With PET-OMAD-S (machine-learned potential), we obtain for wurtzite AlP (space group P63mc) a unit cell volume (Z = 2) of 81.90 Å³.
With DFT-PBE, we obtain for Na2SO4 (V) a unit cell volume of 736.3 Å³ and a number of formula units Z of 8.
With DFT-HSE06, we obtain for LaAs2 (space group P21/c, #14) a unit cell volume (Z = 4) of 301.5 Å³.
With DFT-r2SCAN, we obtain for ScInO (space group R-3m) a unit cell volume (hexagonal axes) of 317.3 Å³ and a number of formula units Z of 6.
Calculations on CoVO3 (space group P-1, #2) with r2SCAN+U yield a unit cell volume of 100.6 Å³ and a number of formula units Z of 2.
With r2SCAN+rVV10, we obtain for YCu3Sb3 (space group P4/nmm, #129) a unit cell volume (70 atoms) of 1389 Å³.
Calculations on perovskite NaMnF3 with HSEsol yield a unit cell volume of 247.2 Å³ and a number of atoms in the cell of 20.
Calculations on Pb3SnS3Se (space group R3m, #160) with PET-OMAD-S (machine-learned potential) yield a unit cell volume (hexagonal axes, Z = 3) of 619.9 Å³.
Calculations on Lu3Al7 (space group Cmmm) with DFT-PBEsol yield a unit cell volume of 380.9 Å³, a number of atoms in the cell of 20 and a volume per atom of 19.04 Å³.
Calculations on InSc2GaN4 (space group I-4m2, #119) with PET-OMat-S (machine-learned potential) yield a unit cell volume of 185.3 Å³ and a number of formula units Z of 2.
With r2SCAN+rVV10, we obtain for MgCdSeS (space group R3m, #160) a unit cell volume (hexagonal axes) of 304.9 Å³, a number of atoms in the cell of 12 and a volume per atom of 25.41 Å³.
Calculations on Zn6S3TeSe2 (space group C2) with PET-OMat-S (machine-learned potential) yield a unit cell volume of 546.6 Å³ and a number of atoms in the cell of 24.